Simulation summary

* Zn5Rh6As in #71: r²SCAN energy above hull 0.0 meV/atom, cohesive energy 4.08 eV/atom, states at Fermi level 0.29 per eV per atom, unenhanced Sommerfeld coefficient 8.3 mJ/(mol K²), density 10.55 g/cm³
* ordered CuSiAs1.5P0.5 in #5: r²SCAN energy above hull 51 meV/atom, cohesive energy 3.72 eV/atom, states at Fermi level 0.51 per eV per atom, unenhanced Sommerfeld coefficient 4.76 mJ/(mol K²), density 4.65 g/cm³